With r²SCAN, we obtain for O₃₂Sr₂₃ZnZr₄ in Cm, #8 a B_0 of 89 GPa.
With r²SCAN, we obtain for N₃Nb₂ in P4̄m2, #115 an E_form of -1.11 eV atom⁻¹.
With r²SCAN, we obtain for CaMg₂N₄W in Pmn2₁, #31 (at 600 K) a phononic part of the thermal conductivity for heat flow along the crystallographic a axis of 9.8 W/mK, a b-direction phonon thermal conductivity k_ph of 6.0 W/mK and a κ_ph ∥ c of 7.8 W/mK.
With r²SCAN, we obtain for Na7O2I2Cl in I4/mmm an avg. Bader vol. (Na) of 9.7 Å3, an avg. Bader vol. (O) of 22.1 Å3, an avg. Bader vol. (I) of 54.1 Å3 and an avg. Bader vol. (Cl) of 39.8 Å3.
Calculations on Ag₂Al₂La (1 0 0) in P4/nmm, #129 (11.0 Å film) with r²SCAN yield a ⟨d_NN⟩ of 2.744 Å, a vertical distance between the film's topmost and bottommost nuclei of 8.941 Å and a closest atom–atom distance of 2.531 Å.
With r2SCAN+SOC, we obtain for Au₃GeP₇ in P2₁/m, #11 (remark: The undoped crystal's own electrons and holes change the coefficient by 10 μV/K or more up to 10²⁰ per cm³ at 300 K, up to 10²¹ at 600 K and up to 10²¹ at 900 K, and the second set's often at heavier doping and lower temperature too. Those values hang on the overlap, and on giving electrons and holes the same relaxation time. r2SCAN can close a real gap. HSE06 gives these bands no gap) an intrinsic electrical conductivity in the most conductive direction divided by the relaxation time at 300 K of 29 ×10¹⁸ per Ω m s, an intrinsic electrical conductivity in the most conductive direction divided by the relaxation time at 600 K of 33 ×10¹⁸ per Ω m s, an intrinsic electrical conductivity in the most conductive direction divided by the relaxation time at 900 K of 38 ×10¹⁸ per Ω m s, a σ_2/τ (undoped, 300 K) of 28 ×10¹⁸ per Ω m s, a σ_2/τ (undoped, 600 K) of 31 ×10¹⁸ per Ω m s and a σ_2/τ (undoped, 900 K) of 35 ×10¹⁸ per Ω m s.
With r²SCAN, we obtain for La₂O₆PuRb₂ in C2/m, #12 an E_above_hull of 47 meV per atom, an E_coh of 5.68 eV atom⁻¹, a density of 5.70 g/cm^3 and a DFT+SOC formation energy of -2.997 eV atom⁻¹.
With r2SCAN with HSE06 band edges, we obtain for a Co-site vacancy in yttrium cobaltite (YCoO₃) in Pnma, #62 (in equilibrium with the phases into which the crystal would decompose) (remark: further charges may be stable) an E_f(q = -1, E_F = E_VBM) of 6.67 eV, an E_f(q = -2, E_F = E_VBM) of 7.32 eV and an E_f(q = -3, E_F = E_VBM) of 8.18 eV.
With r²SCAN, we obtain for B₁₄CoY₄ in P4/mnc, #128 an avg. Bader vol. (Y) of 13.2 Å3, an avg. Bader vol. (Co) of 10.5 Å3 and an avg. Bader vol. (B) of 9.4 Å3.
Calculations on Au₃PtSr₂ in Pmm2, #25 with r²SCAN yield a volume-normalized absorption cross section of a small nanosphere in water (400–700 nm) of 16 μm²/μm³ and a volume-normalized absorption cross section of a small nanosphere in water (700–1350 nm) of 12 μm²/μm³.
With GGA-PBEsol, we obtain for a P-on-Se substitution (next to 1 As and 1 Se) in arsenic pentaselenide (As₂Se₅) in Fdd2, #43 (1 in 20) (remark: doubtful) a net spin magnetisation per cell of 1 μ_B and a largest atomic spin magnetic moment of 0.323 μ_B.
With r²SCAN, we obtain for Ag₂AlBS₄ in I4̄, #82 a large-polaron binding energy for holes of 39 meV and a large-polaron binding energy for electrons of 19 meV.
With r2SCAN+U, we obtain for F₂MnNaO in Cmcm, #63 a rigidity modulus of 40 GPa and a Young's modulus E of 103 GPa.
With r²SCAN, we obtain for GeIrSc in P6̄2m, #189 a Drude plasma frequency of 4.34 eV, an rms Fermi velocity ⟨v_F²⟩^(1/2) of 6.48 ×10⁵ m/s, a resistivity–mean free path product (ρλ) of 18.0 ×10⁻¹⁶ Ω m², a minimum plasma frequency of 1.84 eV, a Drude plasma energy (maximum over directions) of 7.05 eV and a best-axis ρλ of 7.19 ×10⁻¹⁶ Ω m².
Calculations on BaGe₂In₃ in C2/m, #12 with r²SCAN yield an average Ba Bader charge of 1.24 e, an average In Bader charge of 0.17 e and an average Ge Bader charge of -0.88 e.
Calculations on Cl₈Ga₂Ni in C2/c, #15 with HSE yield a largest sphere-integrated Ni moment magnitude of 1.69 μ_B.
With r²SCAN, we obtain for the (021) surface of Pu3Co in Cmcm (ending in Pu over PuCo) a local magnetic moment of the topmost Pu atoms of 5.17 μ_B and a local magnetic moment of the topmost Co atoms of 1.07 μ_B.
With r²SCAN, we obtain for Bi₃LaNb₂O₁₁PbTe (0 0 1) in P2₁, #4 a valence band maximum below the vacuum level of 3.14 eV.
Calculations on vacancy-ordered double perovskite cesium hexachlorotitanate with r²SCAN yield a max. Γ phonon freq. (computed cell) of 323.8 cm^-1.
Calculations on C₃H₈N₄O₂ in P2₁/c, #14 with r2SCAN+rVV10 yield a stiffness matrix element C44 of 13.7 GPa, a stiffness matrix element C55 of 6.1 GPa, a stiffness matrix element C66 of 6.0 GPa, a stiffness matrix element C15 of -0.7 GPa, a stiffness matrix element C25 of -0.1 GPa and a stiffness matrix element C35 of 4.4 GPa.
With HSE, we obtain for Ca₅F₂₂Zr₃ in P2₁2₁2, #18 a theoretical minimum direct band gap of 7.78 eV and a theoretical band gap in the presence of spin-orbit coupling of 7.78 eV.
Calculations on O₈SeTe₃ in P1̄, #2 with r2SCAN and r2SCAN+rVV10 yield a highest polar LO phonon frequency of 824 cm^-1.
Calculations on Cl₆GeLi₂Mg in R3, #146 with r²SCAN yield a DOS effective mass m_d* of the conduction band of 4.5 m_0, an effective density of states for electrons at T = 300 K of 2.4e+20 cm⁻³, an energy difference between the first and second conduction bands of 0.22 eV, a valence-band hole effective mass of 6.6 m_0, a hole density-of-states effective mass of 16 m_0 and a 300 K effective density of valence-band states N_V of 1.6e+21 cm⁻³.
With r²SCAN, we obtain for BaGe₂Mg₄Si in P4/mmm, #123 (remark: metallic, and in good metals electrons carry most of the heat) a bulk modulus divided by modulus of rigidity of 1.17, a longitudinal wave velocity of 5.58 km/s, a speed of sound (transverse waves) of 3.53 km/s, an average acoustic velocity of 3.88 km/s, a Debye temperature θ_D of 404 K and a minimum lattice thermal conductivity of 0.86 W/mK.